DFT results

Calculations on SnGe2SSe5 [No. 8] with r2SCAN+D3(BJ) yield a unit cell volume (18 atoms) of 424.5 Å³. With HSE06, we obtain for Al2CuCo2 [No. 8] (remark: doubtful) a unit cell volume (10 atoms) of 130.3 Å³. With rev-vdW-DF2, we obtain for tungsten carbide [No. 160] a volume of the conventional unit cell (hexagonal axes, Z = 6) of 125.6 Å³. Calculations on CeKTe2 [No. 166] with r2SCAN+rVV10 yield a cell volume V (hexagonal axes) of 452.5 Å³ and a number of atoms in the cell of 12. Calculations on Ca4CBr4 [I4/mmm] with r2SCAN yield a unit cell volume of 451.1 Å³ and a number of formula units Z of 2. With r2SCAN+rVV10, we obtain for Cu4Mg2SiGeS8 [Pm] a volume of the unit cell (16 atoms) of 300.0 Å³. With r2SCAN+D3, we obtain for orthorhombic ruthenium sesquisilicide a unit-cell volume of 541.6 Å³, a number of formula units Z of 8 and a volume per atom of 13.54 Å³. With PBEsol, we obtain for ScAl2 [P6/mmm] a unit cell volume of 53.79 Å³, a number of formula units Z of 1 and a volume per atom of 17.93 Å³. Calculations on Mg3S2Se [P63mc] with PET-OMat-S (machine-learned potential) yield a unit-cell volume (12 atoms) of 291.9 Å³. With HSE06, we obtain for ScNiGa5 [P4/mmm] a cell volume of 112.7 Å³ and a number of formula units Z of 1. With PBEsol, we obtain for MnCrO4 [No. 11] a volume of the conventional unit cell (12 atoms) of 121.1 Å³ and a volume per atom of 10.09 Å³. Calculations on ScMnBa2O5 [No. 55] with r2SCAN+U yield a conventional cell volume of 536.8 Å³ and a number of formula units Z of 4. With HSE06, we obtain for SnRb2Te3 [No. 2] a unit-cell volume of 552.1 Å³ and a number of formula units Z of 2. Calculations on Y3LuNi16Cd4 [P-43m] with r2SCAN yield a cell volume (Z = 1) of 336.8 Å³. With r2SCAN, we obtain for WCoP2 [P63/mmc] a volume of the conventional unit cell of 104.6 Å³, a number of formula units Z of 2 and a volume per atom of 13.07 Å³. Calculations on Sc3Ca2Li3 [No. 38] with PBEsol yield a unit-cell volume (16 atoms) of 404.2 Å³. Calculations on LiAlPBr [P63mc] with PET-MAD-S 1.6 (machine-learned potential) yield a volume of the unit cell of 197.9 Å³, a number of formula units Z of 2 and a volume per atom of 24.74 Å³. Calculations on sodium trifluoroberyllate [No. 146] with r2SCAN+rVV10 yield a unit cell volume (hexagonal axes, 45 atoms) of 544.9 Å³ and a volume per atom of 12.11 Å³. Calculations on ordered Sn0.5Ge0.5Se0.5S0.5 [No. 26] with r2SCAN+rVV10 yield a unit-cell volume of 192.7 Å³ and a number of atoms in the cell of 8. With r2SCAN, we obtain for YCo9Si4 [I4/mcm] a unit cell volume (56 atoms) of 674.8 Å³. With r2SCAN, we obtain for ZnAuIrMg [No. 47] a volume of the conventional unit cell of 59.96 Å³ and a number of atoms in the cell of 4. With LDA, we obtain for Cs2LiInCl6 [Fm-3m] a conventional cell volume of 1001 Å³, a number of formula units Z of 4 and a volume per atom of 25.02 Å³. Calculations on Ru3O4 [C2/m] with r2SCAN yield a volume of the conventional unit cell of 336.0 Å³ and a number of formula units Z of 4. With r2SCAN, we obtain for HgSbAs [No. 156] a cell volume V of 82.03 Å³ and a number of atoms in the cell of 3. With r2SCAN, we obtain for Ni3In2Bi2 [C2/m] a volume of the unit cell (14 atoms) of 269.0 Å³ and a volume per atom of 19.21 Å³. Calculations on Al4Ni5Mn [No. 123] with PBEsol yield a volume of the unit cell of 117.5 Å³, a number of formula units Z of 1 and a volume per atom of 11.75 Å³. With r2SCAN, we obtain for magnesium ditelluride [No. 58] a unit cell volume (Z = 2) of 183.2 Å³. Calculations on BiTaO4 [C2/c] with r2SCAN yield a unit cell volume of 333.8 Å³ and a number of formula units Z of 4. With r2SCAN, we obtain for BiTlTi6 [No. 38] a conventional cell volume (16 atoms) of 299.7 Å³. With r2SCAN, we obtain for Ti2Zn3Al3 [Pmmm] a unit cell volume of 119.2 Å³ and a number of formula units Z of 1. With r2SCAN, we obtain for Cd3Ag6Sb4Se9S3 [No. 146] a cell volume (hexagonal axes, 75 atoms) of 2085 Å³ and a volume per atom of 27.80 Å³. With PBEsol, we obtain for copper monotelluride [No. 194] a volume of the unit cell of 289.6 Å³ and a number of formula units Z of 6.